DFT results

r2SCAN+rVV10 predicts that cubic Fe1 Mo3 [Pm3̄n] has a conventional cell volume of 116.8 Å³ and a number of atoms in the cell of 8.
EAM (force field) gives trigonal Co1 Cu1 Ni1 [P3m1] a conventional cell volume (Z = 1) of 33.78 Å³.
HSE06 predicts that alpha-quartz germanium dioxide [P3₁21] has a conventional cell volume of 126.7 Å³, a number of atoms in the cell of 9 and a volume per atom of 14.08 Å³.
r2SCAN+D3(BJ) gives orthorhombic P (phosphorus) [Cmce] (remark: doubtful: it relaxed to a cell whose proportions differ from the given one's by over 8%) a conventional cell volume of 154.9 Å³ and a number of atoms in the cell of 8.